Computed values

HSE predicts that the (101) Cu2InAlSe4 surface (I-4) (top layer Se, then In, Se and Al, from the bulk band edges) has a surface ionization energy of 5.8 eV. DFT-LDA predicts that CaAl2C2 (P-3m1) has a C13 of 52.86 GPa, a C33 of 260.3 GPa, a C44 of 117.3 GPa, a Hill-averaged Poisson ratio of 0.164, a longitudinal wave velocity of the polycrystalline aggregate of 9.734 km s⁻¹ and a transverse acoustic velocity v_T in polycrystalline form of 6.173 km s⁻¹. r2SCAN+rVV10 gives C14H10O6S (P2_1/m) a ΔE(VB1–VB2) of 0.00 eV. r²SCAN gives CeRhC2 (P4_3) an α_s (opaque sample) of 56 %, a visible light transmittance of a 10 nm film of 25 %, a spectral width of the hyperbolic regime of 0.00 eV and an average imaginary part of the interband relative permittivity (800–2500 nm) of 9.9. r2SCAN+rVV10 shifted to the HSE06 gap gives Tl2InPuBr8 (P2/m) a refractive index extrapolated to infinite wavelength of 1.92, a high-frequency dielectric constant ε_∞ of 3.69, a 589 nm refractive index of 1.97, a birefringence Δn at long wavelengths of 0.126, a birefringence Δn at 589 nm of 0.146 and a ν_d of 24. SCAN gives Sr2CaS3 (P-3m1) a ΔE_f of -2.5 eV/atom. r2SCAN with HSE06 band edges predicts that CuGa2 on diamond(110) (remark: this method failed its lab check) has an n-SBH of 4.22 eV and a p-SBH of 1.07 eV. GGA-PBEsol gives CsMg2Hg2As3 (Pmmm) a lowest zone-center optical phonon frequency (negative if imaginary) of 29.55 cm⁻¹. r2SCAN+rVV10 gives Rb2ScInTe4 (I-42m) a formation energy relative to the convex hull of 64 meV per atom, a crystal binding energy relative to isolated atoms of 3.44 eV/atom, a density ρ of 4.86 g/cm³ and a ΔE_f with SOC of -1.116 eV/atom. r2SCAN+rVV10 gives La4P3F (Cmmm) an ε_2 at 0.5 eV excluding the intraband (Drude) term of 25, an ε_2 at 0.75 eV excluding the intraband (Drude) term of 13, an ε_2 at 1 eV excluding the intraband (Drude) term of 4.9, an ε_2 at 1.25 eV excluding the intraband (Drude) term of 2.1, an ε_2 at 1.5 eV excluding the intraband (Drude) term of 1.7 and an ε_2 at 2 eV excluding the intraband (Drude) term of 3.2. r2SCAN+U gives CrSnTaO6 (P-31c) a Cr 3d orbital occupancy per atom of 4.0, an occupied Cr 3d band centre relative to the VBM of -2.13 eV, a Sn 5s orbital occupancy per atom of 0.6, an occupied Sn 5s band centre relative to the VBM of -7.05 eV, a Sn 5p orbital occupancy per atom of 0.9 and an occupied Sn 5p band centre relative to the VBM of -4.61 eV. r²SCAN predicts that Mg2Ru5AlP2 (P4/mbm) has an absorption cross section per unit volume of a small sphere in water from 400 to 700 nm of 16 μm²/μm³ and an absorption cross section per unit volume of a small sphere in water from 700 to 1350 nm of 9.1 μm²/μm³. r²SCAN predicts that Sc4O (Cmce) has a pressure shift rate of the highest-frequency vibrational mode of 9.1 cm-1/GPa, a mode Grüneisen parameter of the highest-frequency phonon of 1.93, a smallest Gruneisen parameter of phonon modes at 50 cm-1 and above of -0.1 and a B_0 of 80 GPa. a dielectric-dependent hybrid + SOC predicts that the junction between β-Ga2O3 and β-(AlxGa1−x)2O3 (x = 0.625), coherently strained to (001)-oriented β-Al0.5Ga1.5O3 (remark: this method failed a lab check: barrier for holes) has a band offset VBM(first layer) − VBM(second layer) of 0.205 eV. r2SCAN+U gives Ba2Mo3O10 (C2/m) (remark: without LO-TO splitting) a highest-frequency Γ mode without LO–TO splitting of 874 cm⁻¹. r2SCAN with HSE06's shift predicts that amorphous Ge33In11Te56 (remark: a learned potential made the glass) has a n (λ = 1550 nm) of 4.543. r²SCAN predicts that Co7Ni3 (Amm2) has a ΔE_f of 0.0 eV/atom. r²SCAN gives AgMn2S4 (P2/m) a log-log slope of magnetic moment versus volume of 0.16 and an incompressibility K of 44.0 GPa. r2SCAN+rVV10 predicts that K3NdAc2Te6 (C2/m) has an electron mass parallel to the b-axis of 0.41 m0, an electron effective mass at 27° from the normal to the ab plane of 0.50 m0 and an effective electron mass at 5° to the [10−1] direction of 0.70 m0. r2SCAN shifted to the HSE06 gap + SOC predicts that LiTlTe2 (I-42d) has a refractive index extrapolated to infinite wavelength of 2.98, a high-frequency dielectric constant ε_∞ of 8.89, a 589 nm refractive index of 3.55, a birefringence Δn at long wavelengths of 0.012, a birefringence Δn at 589 nm of 0.017 and a direct optical absorption onset E_onset at 1 μm⁻¹ of 1.21 eV. EAM (force field) predicts that MoW (P4/mmm) (3 + 3 superlattice) has an atomic volume of 16 Å^3/atom. r2SCAN+rVV10 predicts that KSrTbBr6 (P-31c) (remark: 4f levels left out) has a formation energy relative to the convex hull of 38 meV per atom and a density ρ of 3.82 g/cm³. r2SCAN+rVV10 predicts that C8H7CoN3OS2 (P-1) has a K/G of 2.74, a longitudinal speed of sound of 3.67 km s⁻¹, a transverse wave speed c_T of 1.82 km s⁻¹, a Debye velocity of 2.04 km s⁻¹, a Debye temperature (Θ_D) of 267 K and a κ_L,min of 0.79 W/mK. HSE gives a neutral selenium-on-lead antisite defect (next to 4 S and 2 Te) in Pb8S5SeTe2 (P2/m) (32-atom cell, from the pure elements) (remark: doubtful: it includes the strain energy of another functional's geometry) an E_f of 1.9 eV. GGA-PBEsol gives Pd3Si2 (R-3m) (+2.4% biaxial strain in the (0001) plane) a lowest zone-center optical phonon frequency (negative if imaginary) of 64.00 cm⁻¹. r²SCAN predicts that ErFe2Si2 (I4/mmm) has a ħω_p (intraband, unscreened) of 4.03 eV, a smallest eigenvalue of the unscreened plasma frequency tensor of 3.53 eV, a lowest bulk plasmon energy of 17.21 eV, an α_s (opaque sample) of 47 %, a visible light transmittance of a 10 nm film of 31 % and a spectral width of the hyperbolic regime of 0.00 eV. GGA-PBEsol gives Ta2NbWRu2 (Cmmm) a DOS within ~0.4 eV of E_F of 0.740 states/eV per atom. r²SCAN predicts that MgZn(SO4)2 (P2_1/c) has a formation energy relative to the convex hull of 2 meV per atom, a crystal binding energy relative to isolated atoms of 4.49 eV/atom and a density ρ of 3.41 g/cm³. r²SCAN gives MgSbAsO6 (P-31c) a u_rms of O along c at 298 K of 0.073 Å and an rms displacement of O perpendicular to c at 298 K of 0.068 Å. r2SCAN+U predicts that CsNaNpI6 (P-31c) has a formation energy relative to the convex hull of 43 meV per atom and a density ρ of 3.99 g/cm³. GGA-PBEsol predicts that CsAgPbF6 (P312) has an electron effective mass of 1.03 m0. r2SCAN+rVV10 shifted to the HSE06 gap predicts that CuVO(SeO3)2 (P21/c) has a refractive index extrapolated to infinite wavelength of 2.01, a high-frequency dielectric constant ε_∞ of 4.03, a 589 nm refractive index of 2.10, a birefringence Δn at long wavelengths of 0.257, a birefringence Δn at 589 nm of 0.382 and a ν_d of 8.1.